PBEsol gives TiMoPd [P4/nmm] a bulk modulus B0 of 200 GPa. r2SCAN+U predicts that triclinic Li3V5O10 [No. 2] has a bulk modulus B0 of 97 GPa. PET-OMAD-S (machine-learned potential) gives orthorhombic NbVMo2B4 [No. 38] a bulk modulus B0 of 261 GPa. r2SCAN gives rhombohedral HfGe(BO3)2 [No. 148] a bulk modulus B0 of 129 GPa. r2SCAN predicts that tetragonal Sr2Pd4CuAs3 [No. 115] has a bulk modulus B0 of 97 GPa. r2SCAN+rVV10 gives rhombohedral La5Y3Sb8 [No. 166] a bulk modulus B0 of 60 GPa. PBEsol predicts that tetragonal Cr3Ni12Zn [No. 123] has a bulk modulus B0 of 223 GPa. PBEsol gives tetragonal MgMnSn [No. 129] a bulk modulus B0 of 61 GPa. r2SCAN gives tetragonal Mn2Rh5ZnB2 [No. 127] a bulk modulus B0 of 207 GPa. vdW-DF2 gives monoclinic Be2Sn2P3As [No. 5] a bulk modulus B0 of 61 GPa. r2SCAN predicts that orthorhombic CsInSb3As [No. 62] has a bulk modulus B0 of 24 GPa. r2SCAN gives orthorhombic FeInO3 [No. 62] a bulk modulus B0 of 194 GPa. PET-OMAD-S+D3(BJ) (machine-learned potential) gives trigonal KScS2 [No. 164] a bulk modulus B0 of 55 GPa. r2SCAN gives SmPdIn [P-62m] a bulk modulus B0 of 90 GPa. r2SCAN predicts that CoNi4 [I4/mmm] has a bulk modulus B0 of 223 GPa. PBEsol gives rhombohedral GaAl2BN4 [No. 160] a bulk modulus B0 of 218 GPa.